Calculated properties

Stillinger-Weber (force field) run on Cd6HgSe3Te4 (space group R3m) finished: G_VRH = 22.43 GPa, Hill-averaged Young's modulus = 58.01 GPa, elastic tensor component C11 = 78.73 GPa, elastic tensor component C12 = 31.71 GPa, elastic tensor component C13 = 29.28 GPa, elastic tensor component C33 = 82.67 GPa
MACE-MPA-0 (machine-learned potential) run on ordered In₀.₆Al₀.₄As (space group R3m), +4.5% [0001] uniaxial strain, lateral dimensions fixed finished: wavenumber of the lowest-lying optical phonon at the Brillouin zone centre (negative if imaginary) = 33.05 cm^-1